Calculated properties

Q: What does r2SCAN + SOC give for electron transport in brownmillerite In$_{2}$Sr$_{2}$O$_{5}$?
A: The Seebeck coefficient at 900 K (doping 1e+18 per cm³) is -495 μV/K, the Seebeck coefficient at 900 K (doping 1e+19 per cm³) is -299 μV/K and the Seebeck coefficient at 900 K (doping 1e+20 per cm³) is -127 μV/K.

Task: estimate the r2SCAN + SOC result for electron transport in AlGaZnTe$_{4}$ (space group I$\bar{4}$, #82).
Answer: Seebeck coefficient at 900 K (doping 1e+18 per cm³) -551 μV/K, Seebeck coefficient at 900 K (doping 1e+19 per cm³) -357 μV/K, Seebeck coefficient at 900 K (doping 1e+20 per cm³) -187 μV/K and Seebeck coefficient at 900 K (doping 1e+21 per cm³) -96 μV/K

Q: What does HSE06 + SOC give for electrons in α-HgI2 (space group P42/nmc)?
A: The Seebeck coefficient at 900 K (doping 1e+18 per cm³) is -450 μV/K, the Seebeck coefficient at 900 K (doping 1e+19 per cm³) is -258 μV/K and the Seebeck coefficient at 900 K (doping 1e+20 per cm³) is -109 μV/K.

Q: What does r2SCAN + SOC give for holes in Ge$_{5}$Te$_{4}$Se (space group I4/mmm, #139) (remark: The undoped crystal's own electrons and holes change the coefficient by 10 μV/K or more up to 10¹⁸ per cm³ at 300 K, up to 10¹⁹ at 600 K and up to 10²⁰ at 900 K, and the second set's often at heavier doping and lower temperature too. Those values hang on the gap, and on giving electrons and holes the same relaxation time. r2SCAN usually makes a gap too narrow. HSE06 gives these bands a gap of 0.25 eV)?
A: The Seebeck coefficient at 900 K (doping 1e+18 per cm³) is 80 μV/K, the Seebeck coefficient at 900 K (doping 1e+19 per cm³) is 94 μV/K, the Seebeck coefficient at 900 K (doping 1e+20 per cm³) is 160 μV/K and the Seebeck coefficient at 900 K (doping 1e+21 per cm³) is 88 μV/K.

Task: estimate the HSE06 + SOC result for holes in AgCaP$_{3}$O$_{9}$ (space group P$\bar{1}$, #2) (remark: The holes are so heavy that they may hop rather than move in bands, which the calculation assumes).
Answer: Seebeck coefficient at 900 K (doping 1e+18 per cm³) 770 μV/K, Seebeck coefficient at 900 K (doping 1e+19 per cm³) 572 μV/K, Seebeck coefficient at 900 K (doping 1e+20 per cm³) 373 μV/K and Seebeck coefficient at 900 K (doping 1e+21 per cm³) 170 μV/K

Task: estimate the r2SCAN + SOC result for electron transport in SrSiF$_{6}$ (space group R$\bar{3}$m, #166).
Answer: Seebeck coefficient at 900 K (doping 1e+18 per cm³) -550 μV/K, Seebeck coefficient at 900 K (doping 1e+19 per cm³) -353 μV/K and Seebeck coefficient at 900 K (doping 1e+20 per cm³) -168 μV/K

Task: estimate the HSE06 + SOC result for electron transport in Sr$_{3}$B$_{2}$N$_{4}$ (space group Pm$\bar{3}$m, #221).
Answer: Seebeck coefficient at 900 K (doping 1e+18 per cm³) -515 μV/K, Seebeck coefficient at 900 K (doping 1e+19 per cm³) -319 μV/K and Seebeck coefficient at 900 K (doping 1e+20 per cm³) -141 μV/K

Q: What does HSE06 + SOC give for electrons in TlScMo2O8 (space group P-3m1)?
A: The Seebeck coefficient at 900 K (doping 1e+18 per cm³) is -758 μV/K, the Seebeck coefficient at 900 K (doping 1e+19 per cm³) is -559 μV/K, the Seebeck coefficient at 900 K (doping 1e+20 per cm³) is -361 μV/K and the Seebeck coefficient at 900 K (doping 1e+21 per cm³) is -168 μV/K.

Q: What does HSE06 + SOC give for holes in NaAlSe2 (space group I4/mcm)?
A: The Seebeck coefficient at 900 K (doping 1e+18 per cm³) is 742 μV/K, the Seebeck coefficient at 900 K (doping 1e+19 per cm³) is 544 μV/K, the Seebeck coefficient at 900 K (doping 1e+20 per cm³) is 347 μV/K and the Seebeck coefficient at 900 K (doping 1e+21 per cm³) is 156 μV/K.

Task: estimate the HSE06 + SOC result for holes in Zn$_{2}$SrAs$_{2}$ (space group P$\bar{3}$m1, #164).
Answer: Seebeck coefficient at 900 K (doping 1e+18 per cm³) 552 μV/K, Seebeck coefficient at 900 K (doping 1e+19 per cm³) 369 μV/K, Seebeck coefficient at 900 K (doping 1e+20 per cm³) 193 μV/K and Seebeck coefficient at 900 K (doping 1e+21 per cm³) 80 μV/K

Task: estimate the r2SCAN + SOC result for holes in Zn$_{2}$CsHP$_{2}$O$_{8}$ (space group Cmce, #64) (remark: The holes are so heavy that they may hop rather than move in bands, which the calculation assumes).
Answer: Seebeck coefficient at 900 K (doping 1e+18 per cm³) 830 μV/K, Seebeck coefficient at 900 K (doping 1e+19 per cm³) 631 μV/K, Seebeck coefficient at 900 K (doping 1e+20 per cm³) 433 μV/K and Seebeck coefficient at 900 K (doping 1e+21 per cm³) 234 μV/K

Q: What does r2SCAN + SOC give for electron transport in thortveitite-type Sc$_{2}$Si$_{2}$O$_{7}$?
A: The Seebeck coefficient at 900 K (doping 1e+18 per cm³) is -732 μV/K, the Seebeck coefficient at 900 K (doping 1e+19 per cm³) is -534 μV/K, the Seebeck coefficient at 900 K (doping 1e+20 per cm³) is -338 μV/K and the Seebeck coefficient at 900 K (doping 1e+21 per cm³) is -153 μV/K.